Mg3ZnO4 (Cm)
functional: r2SCAN
remark: signs depend on the cell's orientation
electrons' part of the Pockels coefficient (r51): -0.78 pm/V
electrons' part of the Pockels coefficient (r13): -0.77 pm/V
electrons' part of the Pockels coefficient (r11): -0.62 pm/V
electrons' part of the Pockels coefficient (r33): 0.57 pm/V
electrons' part of the Pockels coefficient (r62): 0.51 pm/V
electrons' part of the Pockels coefficient (r21): 0.51 pm/V

BiInGeO₅ (C2/c, #15)
functional: r²SCAN shifted to the HSE06 gap
refractive index at 589 nm (along a): 2.13
refractive index at 589 nm (perpendicular to the ab plane): 2.16
refractive index at 589 nm (along b): 2.17

Sc₃MnC₄ (Immm, #71)
functional: r2SCAN
bulk modulus: 167 GPa

Ba6BiSb2P (P21/c)
functional: r²SCAN+rVV10
calculated band gap: 1.0 eV

RbHgFe₂Cl₈ (C2/m, #12)
functional: r²SCAN+U+rVV10
site moments (Hg): -0.29 μB
site moments (Fe): 3.84 μB

Ba₃ScAl₂O₈ (C2/m, #12)
functional: r2SCAN
bulk over shear modulus: 1.74
longitudinal sound speed: 6.03 km/s
transverse sound speed: 3.44 km/s
mean sound speed: 3.82 km/s
Debye temperature: 461 K
minimum lattice thermal conductivity: 1.2 W/(m K)

Cs₂RbHgCl₅ (Cmc2₁, #36)
functional: r²SCAN+rVV10
energy above hull: 43 meV/atom
cohesive energy: 2.90 eV/atom
density: 4.02 g/cm³
formation energy with spin-orbit coupling: -1.824 eV/atom

tetragonal Ta₅Si₃(101) on a layered LiNbO₂(0001) substrate
functional: r²SCAN+rVV10
shortest distance across: 2.06 Å
interface dipole: 3.02 eV

Ba3Sc(CO3)F7 (Cmcm), S on F's site, site 16h at 0.12 0.24 0.5
functional: HSE06
remark: further charges may be stable
transition level above valence band (+3/+2): 1.39 eV
transition level below conduction band (+3/+2): 5.75 eV
transition level above valence band (+2/+1): 1.55 eV
transition level below conduction band (+2/+1): 5.60 eV
transition level above valence band (+1/0): 2.19 eV
transition level below conduction band (+1/0): 4.96 eV

Fe2CrTi2O8 (Pc)
functional: r²SCAN+U
remark: the magnetic order is undecided
net moment: 0.2 μB/atom

Li₂PbSnCl₈ (P1̄, #2)
functional: r²SCAN+rVV10
energy of formation: -1.5 eV/atom

La₉B₃C₆Br₅ (Pmmn, #59)
functional: r2SCAN
states at the Fermi level per eV per atom of its element (La 5d): 0.62
states at the Fermi level per eV per atom of its element (La 4f): 0.12
states at the Fermi level per eV per atom of its element (B 2p): 0.22
states at the Fermi level per eV per atom of its element (C 2p): 0.12
states at the Fermi level per eV per atom of its element (Br 4p): 0.023

FeRh2 (P-3m1)
functional: r2SCAN
states at the Fermi level: 1.11 per eV per atom

Ag₅Cu₃ (Amm2, #38)
functional: r2SCAN
energy of formation: 0.1 eV/atom

PbP2O6F2 (P-3)
functional: HSE06+D3(BJ)
calculated band gap: 4.3 eV

BeZn₃Te₄ (I4̄2m, #121), +1% isotropic strain within the (001) plane
functional: r2SCAN
lowest optical phonon at the zone centre (negative if imaginary): 64.53 cm⁻¹
mean electronic relative permittivity: 7.611
long-wavelength refractive index (mean over directions): 2.759
birefringence (extraordinary less ordinary index): -0.031

Ba2ZnSn (P21/m)
functional: r2SCAN
states at Fermi level with spin-orbit coupling: 0.16 per eV per atom

Ba₅Ca₄ (I4/mmm, #139)
functional: r2SCAN
energy of formation: 0.0 eV/atom

Rb₂KVF₆ (P1̄, #2)
functional: r²SCAN+U
net moment: 0.2 μB/atom

Zn₂In₂S₅ (P6₃mc, #186)
functional: r²SCAN + SOC
remark: The undoped crystal's own electrons and holes change the coefficient by 10 μV/K or more up to 10¹⁹ per cm³ at 600 K and up to 10¹⁹ at 900 K, and the second set's often at heavier doping and lower temperature too. Those values, of which some even have their sign reversed, hang on the gap, and on giving electrons and holes the same relaxation time. r2SCAN usually makes a gap too narrow. HSE06 gives these bands a gap of 0.85 eV
undoped conductivity over relaxation time (a, 300 K): 0.0013 ×10¹⁸ per Ω m s
undoped conductivity over relaxation time (a, 600 K): 0.12 ×10¹⁸ per Ω m s
undoped conductivity over relaxation time (a, 900 K): 0.66 ×10¹⁸ per Ω m s

Hg₂Zn₄SeTe₅ (P3m1, #156)
functional: PBEsol
lowest optical phonon at the zone centre (negative if imaginary): 17.73 cm⁻¹
mean lattice thermal conductivity at 300 K: 1.108 W/(m K)
lattice thermal conductivity across the c axis at 300 K: 1.435 W/(m K)
mean lattice thermal conductivity at 300 K with a single isotope of each element: 1.127 W/(m K)

Pd₆CuBi (P4/mmm, #123)
functional: r2SCAN
interband ε2 (0.5 eV): 103
interband ε2 (0.75 eV): 68
interband ε2 (1 eV): 46
interband ε2 (1.25 eV): 35
interband ε2 (1.5 eV): 32
interband ε2 (2 eV): 26

NbBr₅ (niobium pentabromide) (P1̄, #2)
functional: r²SCAN+rVV10
isochoric specific heat at 298 K: 0.291 J/(g K)

RbAu₄Ga₄ (I4/m, #87)
functional: r2SCAN
interband ε2 (3 eV): 12
interband ε2 (5 eV): 4.1

BaMgMnTe₃ (Cmcm, #63)
functional: r²SCAN+rVV10
mean phonon frequency (Ba): 75 cm-1
mean phonon frequency (Mg): 161 cm-1
mean phonon frequency (Mn): 160 cm-1
mean phonon frequency (Te): 92 cm-1

Y₂Ir₃Si (P6₃/mmc, #194)
functional: r2SCAN
nearest neighbours (Ir–Si): 2.54 Å
nearest neighbours (Y–Ir): 2.93 Å

Ag₂Al₂SSe₃ (C2, #5), under uniaxial strain of +1.2% in the [100] direction
functional: r2SCAN
volume: 24 Å³/atom

Zn(OH)F (zinc hydroxyfluoride) (Pnma, #62), n-type carriers
functional: HSE06 + SOC
Seebeck coefficient at 600 K (doping 1e+18 per cm³): -470 μV/K
Seebeck coefficient at 600 K (doping 1e+19 per cm³): -275 μV/K
Seebeck coefficient at 600 K (doping 1e+20 per cm³): -107 μV/K

BaSrMgBi2 (Cmc21)
functional: r²SCAN and r²SCAN+rVV10
remark: signs depend on the cell's orientation
ions' part of the Pockels coefficient (r23): -1.27 pm/V
ions' part of the Pockels coefficient (r33): 1.41 pm/V
ions' part of the Pockels coefficient (r42): -0.52 pm/V
ions' part of the Pockels coefficient (r13): -1.31 pm/V
ions' part of the Pockels coefficient (r51): -0.23 pm/V

LiNiU₂S₅ (Cmc2₁, #36)
functional: r2SCAN
mean Bader charge (Li): 0.90 e
mean Bader charge (Ni): 0.53 e
mean Bader charge (U): 2.04 e
mean Bader charge (S): -1.10 e

Sr₂YMn₃O₈ (P4/mmm, #123), temperature: 300 K
functional: r²SCAN+U
remark: metallic, and in good metals electrons carry most of the heat; the lattice part leaves out scattering by electrons, so may be too high
lattice thermal conductivity within one 100 nm grain (a): 4.7 W/(m K)
lattice thermal conductivity within one 100 nm grain (b): 4.7 W/(m K)
lattice thermal conductivity within one 100 nm grain (c): 2.1 W/(m K)

half-Heusler ZrNiGe (F4̄3m, #216)
functional: r2SCAN
remark: signs depend on the cell's orientation
electrons' part of the Pockels coefficient (r41): 2.04 pm/V